DFT results

With HSE06, we obtain for farringtonite magnesium orthophosphate a computed least direct gap of 7.16 eV.
Calculations on V2Pt9Au [P4/mmm, tetragonal] with r2SCAN yield a formation energy of -0.37 eV/atom.
With r2SCAN+rVV10, we obtain for CsRb2LaBr6 [P2_1/c, monoclinic] a distance to the next valence band of 0.00 eV.
Calculations on hole carriers in KNa2BN2 [I4/mmm, tetragonal] with r2SCAN + spin-orbit coupling yield a highest power factor over relaxation time (300 K) of 30 ×10¹⁰ W/(m K² s), a highest power factor over relaxation time (600 K) of 46 ×10¹⁰ W/(m K² s) and a highest power factor over relaxation time (900 K) of 51 ×10¹⁰ W/(m K² s).